Computed values

formula & space group & system & method & remark & result \\
\hline
NaAu3GeTe4 & P-43m & - & r2SCAN & - & E$_{f}$ 0.0 eV/atom \\
K$_{3}$Ra$_{2}$AmO$_{6}$ & C2/m & - & r2SCAN & - & electron DOS effective mass 6.0 m0; effective density of states at the conduction band edge at 300 K 3.7e+20 per cm³; separation between the lowest conduction band and the next one of the same spin 0.04 eV; energy distance to the bottom of the conduction band of opposite spin 1.44 eV; hole effective mass m$_{p}$* 6.8 m0; hole DOS mass m$_{dh}$ 7.2 m0 \\
ZrGeO4 & I41/a & - & a calculation of effective masses (r2SCAN on HSE06's structure, without spin-orbit coupling) & - & separation ΔE between the top valence band and the next lower band at the hole band edge 0.00 eV \\
Ra3Si6O9N4 & P3 & - & r2SCAN & - & average volume per atom 15 Å^3/atom \\
Ba$_{2}$Cd$_{3}$Bi$_{4}$ & Cmce & - & r2SCAN+rVV10 & - & E$_{f}$ -0.6 eV/atom \\
Sb$_{3}$O$_{7}$F & Cmmm & - & r2SCAN & - & average atomic basin volume of antimony from Bader analysis 8.5 Å³; average atomic basin volume of oxygen from Bader analysis 13.2 Å³; average atomic basin volume of fluorine from Bader analysis 12.7 Å³ \\
LaScO$_{3}$/LaLuO$_{3}$ interface, strained to Ba$_{0.5}$Sr$_{0.5}$ZrO$_{3}$ (001) & - & - & a dielectric-dependent hybrid with spin–orbit coupling & this method failed a lab check: barrier for electrons & CBO (LaLuO$_{3}$ − LaScO$_{3}$) 0.837 eV \\
SiS2 & P21/c & Mn on Si's site & r2SCAN+rVV10 with HSE06 band edges & - & ZPL energy for electron capture by the 0 charge state 2.31 eV; lattice relaxation energy for electron capture by the 0 charge state 0.52 eV; mean phonon energy of the q → q − 1 electron-capture transition with q = 0 42 meV; lower bound on the Huang–Rhys factor S for electron capture in charge state 0 12.5; peak emission energy E$_{em}$ for electron capture at charge 0 (if radiative) 1.79 eV \\
fergusonite LuNbO4 & C2/c & O vacancy, site 8f at 0.25 0.03 0.79, in the growth that favours it most & r2SCAN with HSE06 band edges & - & defect formation energy at the valence band maximum (q = +2) -5.53 eV; defect formation energy at the valence band maximum (q = +1) -2.19 eV; defect formation energy at the valence band maximum (q = 0) 1.65 eV; defect formation energy at the valence band maximum (q = -1) 6.26 eV \\
Cu$_{3}$Ag$_{3}$Zn$_{2}$ & Pm & - & r2SCAN & - & average volume per atom 14 Å^3/atom \\
La2PdIn3 & Pmm2 & - & r2SCAN & - & shortest Pd–In distance 2.76 Å; In–In nearest-neighbor distance 2.87 Å; shortest La–Pd distance 3.24 Å; shortest La–In distance 3.27 Å \\
BaSr$_{5}$As$_{3}$ & R$\bar{3}$ & - & r2SCAN & the magnetic order is undecided & net magnetization 0.1 Bohr magnetons per atom \\
Fm$\bar{3}$m CaF$_{2}$(111) on a Fm$\bar{3}$m Na$_{2}$O(111) substrate & - & - & r2SCAN+rVV10 with HSE06 band edges & - & VBO (CaF$_{2}$ − Na$_{2}$O) -4.04 eV; CBO (CaF$_{2}$ − Na$_{2}$O) 1.86 eV \\
InGaV$_{2}$O$_{8}$ & C2/m & - & PBEsol+U & - & shear sound speed (polycrystalline) 3.288 km/s; Debye temperature (elastic) 469.4 K \\
Ti8Ta & I4/mmm & - & r2SCAN & - & width of the hyperbolic region 0.00 eV; average imaginary part of the interband relative permittivity (800–2500 nm) 29 \\
Sc$_{6}$Cu$_{2}$O & C2/m & - & r2SCAN & - & bulk elastic modulus 84 GPa \\